Computed values

triclinic Sc$_2$Nb$_2$F$_{13}$ (110) surface [P$\bar{1}$] / DFT-r2SCAN / E$_{surf}$: 0.63 J/m²
triclinic Sr$_4$Sn$_4$O$_{11}$ [P1], 119Sn Mössbauer resonance / DFT-r2SCAN / average Mössbauer isomer shift (IS) referenced to CaSnO$_3$ or SnO$_2$: 0.63 mm/s
orthorhombic C$_6$H$_{12}$BNO$_6$ [C222$_1$] / r2SCAN+rVV10 / electric field gradient V$_{zz}$ at B: -0.98 ×10²¹ V/m² / B quadrupolar asymmetry parameter η$_Q$: 0.33 / magnitude of e²qQ/h at the B site: 0.966 MHz / frequency of the uppermost B NQR line: 0.492 MHz / electric field gradient V$_{zz}$ at N: 0.16 ×10²¹ V/m² / N quadrupolar asymmetry parameter η$_Q$: 1
Zr4RhIr2 [R-3m], 193Ir Mössbauer spectrum / DFT-r2SCAN / isomer shift at Ir nuclei with respect to a metallic Ir absorber: 2.40 mm/s
tetragonal In$_2$Al$_2$PAs$_3$ [P$\bar{4}$m2], (110) in-plane biaxial strain of +2%, no out-of-plane cell relaxation / rev-vdW-DF2 (remark: without LO-TO splitting) / highest-frequency Γ mode without LO–TO splitting: 350 cm-1
Rh10BP4 [R-3m] / DFT-r2SCAN / reflectivity at 450 nm: 52 % / reflectivity at 550 nm: 49 % / reflectivity at 633 nm: 51 % / reflectivity at 650 nm: 53 %
orthorhombic AuICl$_2$ [Pnma] / r2SCAN+rVV10 / mean net atomic charge of Au from Bader analysis: 0.51 e / mean net atomic charge of I from Bader analysis: 0.27 e / mean net atomic charge of Cl from Bader analysis: -0.39 e
Co4Pd5PtNi2 [P1], P1 order with 40% unlike pairs / HISS / theoretical electronic band gap: 0.00 eV